r2SCAN run on BZBP (Pmn21, No. 31) (remark: signs depend on the cell's orientation) finished: SHG coefficient d31 = 1.04 pm/V, SHG coefficient d33 = -0.47 pm/V, SHG coefficient d32 = -0.42 pm/V
r2SCAN run on Bi3InS6 (bismuth indium sulfide) (R3m, No. 160) (remark: signs depend on the cell's orientation) finished: SHG coefficient d22 = -11.7 pm/V, SHG coefficient d31 = 7.57 pm/V, SHG coefficient d33 = 6.41 pm/V
r2SCAN run on CaInAlF6 (calcium indium aluminum fluoride) (P312, No. 149) (remark: signs depend on the cell's orientation) finished: SHG coefficient d22 = 0.80 pm/V
r2SCAN run on half-Heusler titanium cobalt antimonide (remark: signs depend on the cell's orientation) finished: SHG coefficient d14 = 23.5 pm/V
r2SCAN run on Sr2ScGaS5 (strontium scandium gallium sulfide) (Cmc21, No. 36) (remark: signs depend on the cell's orientation) finished: SHG coefficient d31 = -7.26 pm/V, SHG coefficient d32 = 4.89 pm/V, SHG coefficient d33 = 2.58 pm/V
r2SCAN run on BaAg2SiSeS3 (P1, No. 1) (remark: signs depend on the cell's orientation) finished: SHG coefficient d33 = 1.28 pm/V, SHG coefficient d16 = -0.57 pm/V, SHG coefficient d32 = -0.53 pm/V, SHG coefficient d14 = -0.35 pm/V
r2SCAN run on SbSeS5 (P1) (remark: signs depend on the cell's orientation) finished: SHG coefficient d12 = -8.44 pm/V, SHG coefficient d33 = 7.98 pm/V, SHG coefficient d16 = 1.84 pm/V, SHG coefficient d31 = -1.00 pm/V
r2SCAN run on Zn5Se4S (R3m) (remark: signs depend on the cell's orientation) finished: SHG coefficient d33 = -23.4 pm/V, SHG coefficient d22 = 16.0 pm/V, SHG coefficient d31 = 11.0 pm/V